DFT results

Formula  Symmetry  Case  Theory  Result
Sr2Pt6BP  No. 166  -  r2SCAN meta-GGA  interband ε2 averaged over 800–2500 nm 41
CaHgSn  No. 62  (100) surface plane  r2SCAN+rVV10  surface energy γ 0.75 J/m2
BaPd2Sb  No. 59  -  r2SCAN+rVV10  shortest Pd–Sb distance 2.69 Å; shortest Ba–Pd distance 3.15 Å
L12 Au3Cu  -  (110)-plane biaxial strain: +1%  DFT (PBEsol)  lowest Γ-point phonon frequency excluding acoustic modes (imaginary reported as negative) 81.47 1/cm
NbMnPd6  No. 123  -  r2SCAN meta-GGA  shear modulus G 84.6 GPa; E-modulus 220 GPa; Poisson's ratio σ 0.30; mass per unit volume 10.8 g/cm3; B 187 GPa; AU 0.61
Ta4PtSi  P4/mcc  -  r2SCAN meta-GGA  minimum Pt–Pt interatomic distance 2.54 Å; minimum Si–Si interatomic distance 2.54 Å; shortest Ta–Si distance 2.65 Å
CoAgAu5  R3m  spins ferromagnetic  r2SCAN meta-GGA  mean density of states in a window of roughly ±0.4 eV centred on EF 0.418 states/eV per atom; spin polarisation of the electronic states near the Fermi level -37.90 %; highest spin moment of any atom 2.120 μB
C-type yttrium sesquioxide  -  substitutional Ca impurity at the Y site next to a substitutional N impurity at the O site (Ca_Y–N_O)  HSE06 hybrid DFT  net magnetic moment of the defect with charge +3 1 μB; net magnetic moment of the defect with charge +2 2 μB; net magnetic moment of the defect with charge +1 1 μB; net magnetic moment of the defect with charge -1 1 μB; net magnetic moment of the defect with charge -2 0 μB
HfTiC2  No. 166  -  DFT (PBEsol)  atomic volume 11.1 Å³ per atom
iridium  No. 194  -  PBEsol + SOC  root-mean-square Fermi velocity 0.58 ×10⁶ m/s; logarithmic average phonon frequency ω_log 17 meV; coupling-weighted RMS phonon energy 18 meV; EPC constant λ × second moment of the phonon energy ⟨ω²⟩ 150 meV²; phonon energy at which the cumulative electron-phonon coupling λ(ω) reaches half its total 18 meV; phonon cutoff energy 25 meV
eta-carbide-type Ti4Ni2O  -  -  HSE06 hybrid DFT  compression modulus 174 GPa
Ag2HgGeTe2S2  No. 42  -  r2SCAN+rVV10  imaginary dielectric function ε2 (interband only) at 0.5 eV 1.3; imaginary dielectric function ε2 (interband only) at 0.75 eV 2.3; imaginary dielectric function ε2 (interband only) at 1 eV 3.3; imaginary dielectric function ε2 (interband only) at 1.25 eV 3.8; imaginary dielectric function ε2 (interband only) at 1.5 eV 4.2; imaginary dielectric function ε2 (interband only) at 2 eV 7.4